When conduction electrons in B3 BeTe is calculated with HSE06 with spin–orbit coupling, the thermoelectric power at 600 K and a carrier density of 1e+18 cm⁻³ is -583 μV/K, the thermoelectric power at 600 K and a carrier density of 1e+19 cm⁻³ is -386 μV/K, the thermoelectric power at 600 K and a carrier density of 1e+20 cm⁻³ is -198 μV/K and the thermoelectric power at 600 K and a carrier density of 1e+21 cm⁻³ is -68 μV/K.
We ran AM05 on Au2AgGa2 (No. 164) (remark: without LO-TO splitting) and found that its highest Γ-point phonon frequency is 219 cm^-1.
When YNiSn3 (No. 57) is calculated with DFT-r2SCAN, the average partial charge on yttrium by Bader partitioning is 1.57 e, the average partial charge on nickel by Bader partitioning is -0.53 e and the average partial charge on tin by Bader partitioning is -0.35 e.
When KNdTeSe (No. 160) is calculated with r2SCAN+rVV10, the ρ is 4.82 g cm⁻³ and the signed distance to the hull of all other phases (positive above) is 12 meV/atom.
When CaB2Te4 (No. 66) is calculated with HISS+SOC, the average electron effective mass is 0.36 m0.
When PuOBr (P4/nmm) is calculated with r2SCAN shifted to the HSE06 gap, the threshold energy for direct absorption of 1 per micrometer is 2.86 eV, the theoretical optical absorption onset relative to Eg is 0.00 eV, the threshold energy for direct absorption of 10 per micrometer is 3.01 eV, the coefficient of direct absorption for 589 nm light is 0.00 per μm and the limiting efficiency of a 0.5-micrometre-thick solar cell based on the direct absorption spectrum is 6.3 %.
We ran r2SCAN with spin–orbit coupling on holes in SnP3 (No. 166) (remark: The undoped crystal's own electrons and holes change the coefficient by 10 μV/K or more up to 10²¹ per cm³ at 300 K, up to 10²¹ at 600 K and up to 10²¹ at 900 K, and the second set's often at heavier doping and lower temperature too. Those values hang on the overlap, and on giving electrons and holes the same relaxation time. r2SCAN can close a real gap. HSE06 gives these bands no gap) and found that its maximum PF/τ at 300 K is 0.26 ×10¹⁰ W/(m K² s), its maximum PF/τ at 600 K is 1.1 ×10¹⁰ W/(m K² s) and its maximum PF/τ at 900 K is 2.1 ×10¹⁰ W/(m K² s).
We ran DFT-HSE06 on the (100) half-Heusler ScAuSn surface (terminated by half a plane of Au, with ScSn beneath, from the bulk band edges) and found that its surface IP is 4.05 eV.